DFT results

Within PET-OMAD-S (machine-learned potential), Ga₄NbVP₂O₁₆ (I4̄) is found to have a unit-cell volume of 839.4 Å³, a number of atoms in the cell of 48 and a volume per atom of 17.49 Å³.